First-principles data

When Y₆Mg₃O₂N₂H₂Se₆ (P-1) is calculated with r2SCAN, the K0 is 83 GPa.

When Ag₂CuAl₆ (P-3m1) is calculated with PET-OMAD-S (machine-learned potential), the K0 is 88 GPa.

When Sc₄PS₂ (Cmcm) is calculated with r2SCAN, the K0 is 101 GPa.

When Fe₃Rh₄Al (P4/mmm) is calculated with r2SCAN, the K0 is 215 GPa.

We ran PET-OMAD-S (machine-learned potential) on CdAl₂B₆ (P6/mmm) and found that its K0 is 186 GPa.

We ran r2SCAN+U+rVV10 on MnV₃Cl₈ (P-3m1) and found that its K0 is 25 GPa.

When ZnIn₃AsS₄ (P1) is calculated with r2SCAN+rVV10, the K0 is 36 GPa.

We ran r2SCAN on La₂Pd₄InSi₃ (P-4m2) and found that its K0 is 120 GPa.

When MnFe₃Co₈Ga₄ (R-3m) is calculated with r2SCAN, the K0 is 198 GPa.

When MgRh2Ir (Imm2) is calculated with r2SCAN, the K0 is 224 GPa.

When MnSn₅Se₆ (C2/m) is calculated with r2SCAN+rVV10, the K0 is 52 GPa.

Experiment gives GaN (wurtzite, P63mc) a bulk modulus of 210 GPa (300 K, adiabatic, from the measured elastic constants). We ran r2SCAN on zincblende GaN and found that its K0 is 197 GPa.

We ran r2SCAN on FeCoGa₄ (I4/mmm) and found that its K0 is 110 GPa.

We ran r2SCAN on CrAsTe (Pca2₁) and found that its K0 is 76 GPa.

As measured, ZnSiO3 (ilmenite) has a bulk modulus of 216 GPa (K' assumed 4, static compression XRD). When ZnSiO₃ (Amm2) is calculated with SOGGA, the K0 is 110 GPa.

When Ge4Sb2Te7 (R-3m) is calculated with r2SCAN+D4, the K0 is 37 GPa.

When Ca2Y2AgAuTe6 (Amm2) is calculated with PBEsol, the K0 is 44 GPa.

We ran r2SCAN on Ca₁₁Fe₂N₁₀ (Cm) and found that its K0 is 59 GPa.

When Cu3Si (Pmm2) is calculated with r2SCAN, the K0 is 159 GPa.

When Ti₂Al₂CN (Imm2) is calculated with MACE-MPA-0 (machine-learned potential), the K0 is 167 GPa.

We ran PET-OMat-S (machine-learned potential) on Hg₂CrAl₃O₈ (R-3m) and found that its K0 is 156 GPa.

We ran r2SCAN+rVV10 on Ba₂As (I4/mmm) and found that its K0 is 29 GPa.

We ran r2SCAN+rVV10 on Ca₃CdO₄ (P-3m1) and found that its K0 is 128 GPa.

We ran r2SCAN on Ca₂Pd₃O₈ (C2/m) and found that its K0 is 129 GPa.